Computed values

[r2SCAN] tetragonal Nb-Co-Al compound Nb2CoAl8 [P4/mmm]: unit cell volume (11 atoms) = 169.0 Å³, volume per atom = 15.37 Å³
[rVV10] trigonal Ge2 S3 Te1 [P3m1]: unit cell volume = 136.6 Å³, number of formula units Z = 1, volume per atom = 22.77 Å³
[vdW-DF3-opt1] BaZrAsPO8 [Cm]: unit cell volume = 366.9 Å³, number of formula units Z = 2
[r²SCAN+rVV10] rhombohedral B1 Se1 Ta1 [R-3m]: unit cell volume (hexagonal axes) = 270.5 Å³, number of atoms in the cell = 18
[PBE] monoclinic Hf1 I2 Se1 [C2/m]: unit cell volume (16 atoms) = 677.9 Å³, volume per atom = 42.37 Å³
[revPBE+D3(BJ)] Cd [Fm-3m]: unit cell volume (4 atoms) = 84.65 Å³
[r2SCAN] tetragonal Cd2 I1 P1 [I-42d]: unit cell volume (Z = 4) = 515.8 Å³
[SevenNet-l3i5 (machine-learned potential)] orthorhombic yttrium scandium gallium nitride YScGaN3 [Imm2]: unit cell volume = 146.3 Å³, number of atoms in the cell = 12
[r²SCAN+rVV10] BaGa2Te4 [I-4]: unit cell volume (Z = 2) = 506.1 Å³, volume per atom = 36.15 Å³
[PBEsol] Zr3Mg [Pmmm]: unit cell volume = 87.36 Å³, number of formula units Z = 1
[PBE0+SOC] trigonal Cs1 I1 O6 Sn1 [P312]: unit cell volume = 166.1 Å³, number of formula units Z = 1
[r²SCAN-L] tetragonal yttrium zirconium nitride Y4ZrN5 [I4/m]: unit cell volume (Z = 2) = 278.8 Å³
[PBE] cubic molybdenum antimonide Mo3Sb [Pm-3n]: unit cell volume = 133.8 Å³, number of formula units Z = 2, volume per atom = 16.72 Å³
[r²SCAN+rVV10] hexagonal Cs-Pd compound Cs4Pd [P-6m2]: unit cell volume = 362.8 Å³, number of atoms in the cell = 5, volume per atom = 72.56 Å³
[MACE-MPA-0 (machine-learned potential)] rhombohedral zinc copper tin oxide ZnCuSn2O6 [R3]: unit cell volume (hexagonal axes) = 349.5 Å³, number of formula units Z = 3
[r2SCAN] orthorhombic scandium gold selenide Sc7Au2Se2 [Imm2]: unit cell volume (Z = 2) = 468.2 Å³, volume per atom = 21.28 Å³